Calculations on TiNbRuAl5 (#123) with PBEsol+DMFT yield an electronic heat capacity coefficient γ of 15.496 mJ/(mol K²).